{"formula": "beryllium zinc tin arsenide (BeZnSn2As4)", "sg": "I-4", "case": "holes", "xc": "r2SCAN + SOC", "remark": "The undoped crystal's own electrons and holes change the coefficient by 10 μV/K or more up to 10¹⁸ per cm³ at 900 K, and the second set's often at heavier doping and lower temperature too. Those values hang on the gap, and on giving electrons and holes the same relaxation time. r2SCAN usually makes a gap too narrow. HSE06 gives these bands a gap of 1.09 eV", "absolute Seebeck coefficient S(T = 900 K) at doping level N = 1e+18 cm⁻³ [uV/K]": 363, "absolute Seebeck coefficient S(T = 900 K) at doping level N = 1e+19 cm⁻³ [uV/K]": 417, "absolute Seebeck coefficient S(T = 900 K) at doping level N = 1e+20 cm⁻³ [uV/K]": 237, "absolute Seebeck coefficient S(T = 900 K) at doping level N = 1e+21 cm⁻³ [uV/K]": 103}
{"formula": "yttrium gallium oxide (Y3GaO6)", "sg": "Cmc2_1", "case": "electrons", "xc": "HSE06 + SOC", "absolute Seebeck coefficient S(T = 900 K) at doping level N = 1e+18 cm⁻³ [uV/K]": -539, "absolute Seebeck coefficient S(T = 900 K) at doping level N = 1e+19 cm⁻³ [uV/K]": -343, "absolute Seebeck coefficient S(T = 900 K) at doping level N = 1e+20 cm⁻³ [uV/K]": -160}
{"formula": "barium zinc arsenide (Ba3Zn2As4)", "sg": "C2/m", "case": "electrons", "xc": "r2SCAN + SOC", "remark": "The undoped crystal's own electrons and holes change the coefficient by 10 μV/K or more up to 10²⁰ per cm³ at 300 K, up to 10²⁰ at 600 K and up to 10²⁰ at 900 K, and the second set's often at heavier doping and lower temperature too. Those values hang on the overlap, and on giving electrons and holes the same relaxation time. r2SCAN can close a real gap. HSE06 gives these bands no gap", "absolute Seebeck coefficient S(T = 900 K) at doping level N = 1e+18 cm⁻³ [uV/K]": -16, "absolute Seebeck coefficient S(T = 900 K) at doping level N = 1e+19 cm⁻³ [uV/K]": -18, "absolute Seebeck coefficient S(T = 900 K) at doping level N = 1e+20 cm⁻³ [uV/K]": -31, "absolute Seebeck coefficient S(T = 900 K) at doping level N = 1e+21 cm⁻³ [uV/K]": -35}
{"formula": "Zn4OS3", "sg": "P-43m", "case": "holes", "xc": "HSE06 + SOC", "absolute Seebeck coefficient S(T = 900 K) at doping level N = 1e+18 cm⁻³ [uV/K]": 786, "absolute Seebeck coefficient S(T = 900 K) at doping level N = 1e+19 cm⁻³ [uV/K]": 588, "absolute Seebeck coefficient S(T = 900 K) at doping level N = 1e+20 cm⁻³ [uV/K]": 391, "absolute Seebeck coefficient S(T = 900 K) at doping level N = 1e+21 cm⁻³ [uV/K]": 207}
{"formula": "strontium tin selenide (SrSn3Se4)", "sg": "Pm", "case": "holes", "xc": "r2SCAN + SOC", "remark": "The undoped crystal's own electrons and holes change the coefficient by 10 μV/K or more up to 10¹⁸ per cm³ at 900 K, and the second set's often at heavier doping and lower temperature too. Those values hang on the gap, and on giving electrons and holes the same relaxation time. r2SCAN usually makes a gap too narrow. HSE06 gives these bands a gap of 0.83 eV", "absolute Seebeck coefficient S(T = 900 K) at doping level N = 1e+18 cm⁻³ [uV/K]": 253, "absolute Seebeck coefficient S(T = 900 K) at doping level N = 1e+19 cm⁻³ [uV/K]": 333, "absolute Seebeck coefficient S(T = 900 K) at doping level N = 1e+20 cm⁻³ [uV/K]": 167, "absolute Seebeck coefficient S(T = 900 K) at doping level N = 1e+21 cm⁻³ [uV/K]": 92}
{"formula": "B2GaLi3O6", "sg": "P-1", "case": "holes", "xc": "HSE06 + SOC", "remark": "The holes are so heavy that they may hop rather than move in bands, which the calculation assumes", "absolute Seebeck coefficient S(T = 900 K) at doping level N = 1e+18 cm⁻³ [uV/K]": 812, "absolute Seebeck coefficient S(T = 900 K) at doping level N = 1e+19 cm⁻³ [uV/K]": 614, "absolute Seebeck coefficient S(T = 900 K) at doping level N = 1e+20 cm⁻³ [uV/K]": 416, "absolute Seebeck coefficient S(T = 900 K) at doping level N = 1e+21 cm⁻³ [uV/K]": 216}
{"formula": "SrP2O6", "sg": "P21/c", "case": "holes", "xc": "HSE06 + SOC", "remark": "The holes are so heavy that they may hop rather than move in bands, which the calculation assumes", "absolute Seebeck coefficient S(T = 900 K) at doping level N = 1e+18 cm⁻³ [uV/K]": 832, "absolute Seebeck coefficient S(T = 900 K) at doping level N = 1e+19 cm⁻³ [uV/K]": 634, "absolute Seebeck coefficient S(T = 900 K) at doping level N = 1e+20 cm⁻³ [uV/K]": 436, "absolute Seebeck coefficient S(T = 900 K) at doping level N = 1e+21 cm⁻³ [uV/K]": 236}
{"formula": "Bi4GeSe7", "sg": "P-3m1", "case": "holes", "xc": "r2SCAN + SOC", "remark": "The undoped crystal's own electrons and holes change the coefficient by 10 μV/K or more up to 10¹⁸ per cm³ at 300 K, up to 10¹⁹ at 600 K and up to 10²⁰ at 900 K, and the second set's often at heavier doping and lower temperature too. Those values, of which some even have their sign reversed, hang on the gap, and on giving electrons and holes the same relaxation time. r2SCAN usually makes a gap too narrow. HSE06 gives these bands a gap of 0.23 eV", "absolute Seebeck coefficient S(T = 900 K) at doping level N = 1e+20 cm⁻³ [uV/K]": 231, "absolute Seebeck coefficient S(T = 900 K) at doping level N = 1e+21 cm⁻³ [uV/K]": 121}
{"formula": "Ba3ZrSn2O9", "sg": "P-3m1", "case": "electrons", "xc": "r2SCAN + SOC", "absolute Seebeck coefficient S(T = 900 K) at doping level N = 1e+18 cm⁻³ [uV/K]": -507, "absolute Seebeck coefficient S(T = 900 K) at doping level N = 1e+19 cm⁻³ [uV/K]": -311, "absolute Seebeck coefficient S(T = 900 K) at doping level N = 1e+20 cm⁻³ [uV/K]": -136}
{"formula": "ordered Hg0.5Cd0.5Te0.5Se0.5", "sg": "R3m", "case": "electrons", "xc": "HSE06 + SOC", "absolute Seebeck coefficient S(T = 900 K) at doping level N = 1e+18 cm⁻³ [uV/K]": -89, "absolute Seebeck coefficient S(T = 900 K) at doping level N = 1e+19 cm⁻³ [uV/K]": -115}
{"formula": "strontium niobium oxide (SrNb8O14)", "sg": "Pbam", "case": "electrons", "xc": "r2SCAN + SOC", "remark": "The undoped crystal's own electrons and holes change the coefficient by 10 μV/K or more up to 10¹⁹ per cm³ at 600 K and up to 10²⁰ at 900 K, and the second set's often at heavier doping and lower temperature too. Those values hang on the gap, and on giving electrons and holes the same relaxation time. r2SCAN usually makes a gap too narrow. HSE06 gives these bands a gap of 0.92 eV", "absolute Seebeck coefficient S(T = 900 K) at doping level N = 1e+18 cm⁻³ [uV/K]": -217, "absolute Seebeck coefficient S(T = 900 K) at doping level N = 1e+19 cm⁻³ [uV/K]": -223, "absolute Seebeck coefficient S(T = 900 K) at doping level N = 1e+20 cm⁻³ [uV/K]": -242, "absolute Seebeck coefficient S(T = 900 K) at doping level N = 1e+21 cm⁻³ [uV/K]": -110}
{"formula": "barium lanthanum indium oxide (Ba2LaInO5)", "sg": "Cmc2_1", "case": "electrons", "xc": "r2SCAN + SOC", "absolute Seebeck coefficient S(T = 900 K) at doping level N = 1e+18 cm⁻³ [uV/K]": -533, "absolute Seebeck coefficient S(T = 900 K) at doping level N = 1e+19 cm⁻³ [uV/K]": -336, "absolute Seebeck coefficient S(T = 900 K) at doping level N = 1e+20 cm⁻³ [uV/K]": -155}
{"formula": "WGe2", "sg": "Pnma", "case": "holes", "xc": "r2SCAN + SOC", "remark": "The undoped crystal's own electrons and holes change the coefficient by 10 μV/K or more up to 10²¹ per cm³ at 300 K, up to 10²¹ at 600 K and up to 10²¹ at 900 K, and the second set's often at heavier doping and lower temperature too. Those values hang on the overlap, and on giving electrons and holes the same relaxation time. HSE06 gives these bands no gap", "absolute Seebeck coefficient S(T = 900 K) at doping level N = 1e+19 cm⁻³ [uV/K]": 5, "absolute Seebeck coefficient S(T = 900 K) at doping level N = 1e+20 cm⁻³ [uV/K]": 9, "absolute Seebeck coefficient S(T = 900 K) at doping level N = 1e+21 cm⁻³ [uV/K]": 30}
{"formula": "ZnSnO3 (zinc metastannate)", "sg": "R-3c", "case": "holes", "xc": "r2SCAN + SOC", "absolute Seebeck coefficient S(T = 900 K) at doping level N = 1e+18 cm⁻³ [uV/K]": 842, "absolute Seebeck coefficient S(T = 900 K) at doping level N = 1e+19 cm⁻³ [uV/K]": 644, "absolute Seebeck coefficient S(T = 900 K) at doping level N = 1e+20 cm⁻³ [uV/K]": 446, "absolute Seebeck coefficient S(T = 900 K) at doping level N = 1e+21 cm⁻³ [uV/K]": 251}
{"formula": "hexagonal GST-225", "sg": "P-3m1", "case": "holes", "xc": "r2SCAN + SOC", "remark": "The undoped crystal's own electrons and holes change the coefficient by 10 μV/K or more up to 10¹⁸ per cm³ at 300 K, up to 10¹⁹ at 600 K and up to 10²⁰ at 900 K, and the second set's often at heavier doping and lower temperature too. Those values hang on the gap, and on giving electrons and holes the same relaxation time. r2SCAN usually makes a gap too narrow. HSE06 gives these bands a gap of 0.25 eV", "absolute Seebeck coefficient S(T = 900 K) at doping level N = 1e+20 cm⁻³ [uV/K]": 210, "absolute Seebeck coefficient S(T = 900 K) at doping level N = 1e+21 cm⁻³ [uV/K]": 85}
{"formula": "GaNbO4 (gallium niobate)", "sg": "I-4", "case": "holes", "xc": "r2SCAN + SOC", "remark": "The holes are so heavy that they may hop rather than move in bands, which the calculation assumes", "absolute Seebeck coefficient S(T = 900 K) at doping level N = 1e+18 cm⁻³ [uV/K]": 905, "absolute Seebeck coefficient S(T = 900 K) at doping level N = 1e+19 cm⁻³ [uV/K]": 707, "absolute Seebeck coefficient S(T = 900 K) at doping level N = 1e+20 cm⁻³ [uV/K]": 508, "absolute Seebeck coefficient S(T = 900 K) at doping level N = 1e+21 cm⁻³ [uV/K]": 309}